Calculated properties

When Ag3 Al1 La2 Zn4 [P-4m2] is calculated with DFT-r2SCAN, the unit cell volume is 207.8 Å³ and the number of atoms in the cell is 10.
We ran MACE-MPA-0 (machine-learned potential) on Mg5HgSTe5 [Cm] and found that its unit cell volume (Z = 2) is 791.4 Å³ and its volume per atom is 32.98 Å³.
We ran DFT-r2SCAN on Ga2 Ge2 La1 [I4/mmm] and found that its unit cell volume is 212.2 Å³ and its number of atoms in the cell is 10.
When ScZr2Al [P4/mmm] is calculated with optPBE-vdW, the unit cell volume (Z = 1) is 84.38 Å³ and the volume per atom is 21.10 Å³.
We ran DFT-HSE06 on SrAuO2 [R-3m] and found that its unit cell volume (hexagonal axes, Z = 3) is 240.5 Å³ and its volume per atom is 20.04 Å³.
We ran DFT-PBEsol on Ag3 Ba1 Ca2 O6 [C2/m] and found that its unit cell volume (24 atoms) is 342.7 Å³.
We ran DFT-PBEsol on Ca1 F6 Fe1 [R-3] (remark: doubtful: two programs disagree under PBEsol) and found that its unit cell volume (hexagonal axes, 24 atoms) is 370.8 Å³.
When C1 Cl12 Zr6 [R-3] is calculated with r2SCAN+rVV10, the unit cell volume (hexagonal axes, 57 atoms) is 1284 Å³.
We ran PET-MAD-S 1.6 (machine-learned potential) on HfGeSi4N8 [Pm] and found that its unit cell volume (14 atoms) is 163.8 Å³.
We ran EAM (force field) on Co4 Cu1 Pd1 [P-6] and found that its unit cell volume (6 atoms) is 71.52 Å³.
When Kr [Fm-3m] is calculated with HSE06+D3, the unit cell volume (4 atoms) is 218.2 Å³ and the volume per atom is 54.56 Å³.
We ran PET-OMat-S (machine-learned potential) on Ca1 Lu2 Ru1 [P4/mmm] and found that its unit cell volume (4 atoms) is 106.3 Å³.